First-principles data

r2SCAN+rVV10 predicts that rhombohedral platinum selenide (PtSe) [R-3m, #166] has an unscreened free-carrier plasma energy ħω_p of 5.85 eV, a minimum Drude plasma frequency over polarization directions of 4.66 eV, a lowest plasmon excitation energy of 16.09 eV, a fraction of incident sunlight absorbed by an opaque specimen of 39 %, a luminous transmittance of a 10 nm thick film of 20 % and a width of the hyperbolic frequency range of 0.00 eV.